Cs₂KCeBr₆ [Fm3̄m] by r2SCAN+U shifted to the HSE06 gap -> direct optical absorption onset E_onset at 10 μm⁻¹ 7.27 eV, direct contribution to the absorption coefficient at 589 nm 0.00 per μm, limiting efficiency of a 0.5-micrometre-thick solar cell based on the direct absorption spectrum 0.0 %
SrCa₃O₄ [Pm3̄m] by r2SCAN shifted to the HSE06 gap -> direct optical absorption onset E_onset at 10 μm⁻¹ 5.73 eV, direct contribution to the absorption coefficient at 589 nm 0.00 per μm, limiting efficiency of a 0.5-micrometre-thick solar cell based on the direct absorption spectrum 0.0 %
Tl₂ZnCoF₆ [Fm3̄m] by r2SCAN+U shifted to the HSE06 gap -> direct optical absorption onset E_onset at 10 μm⁻¹ 5.37 eV, direct contribution to the absorption coefficient at 589 nm 0.00 per μm, limiting efficiency of a 0.5-micrometre-thick solar cell based on the direct absorption spectrum 0.0 %
AgBC₄N₄ [P4̄3m] by r2SCAN shifted to the HSE06 gap -> direct optical absorption onset E_onset at 10 μm⁻¹ 6.09 eV, direct contribution to the absorption coefficient at 589 nm 0.00 per μm, limiting efficiency of a 0.5-micrometre-thick solar cell based on the direct absorption spectrum 0.0 %
Cs₂KLuCl₆ [Fm3̄m] by r2SCAN+rVV10 shifted to the HSE06 gap -> direct optical absorption onset E_onset at 10 μm⁻¹ 6.97 eV, direct contribution to the absorption coefficient at 589 nm 0.00 per μm, limiting efficiency of a 0.5-micrometre-thick solar cell based on the direct absorption spectrum 0.0 %
Ba₂LuTaO₆ [Fm3̄m] by r2SCAN shifted to the HSE06 gap -> direct optical absorption onset E_onset at 10 μm⁻¹ 5.37 eV, direct contribution to the absorption coefficient at 589 nm 0.00 per μm, limiting efficiency of a 0.5-micrometre-thick solar cell based on the direct absorption spectrum 0.0 %